DFT results

With DFT (r2SCAN), we obtain for Cr2PrKO8 (P-3m1) a basal-plane hole effective mass of 2.8 m_0.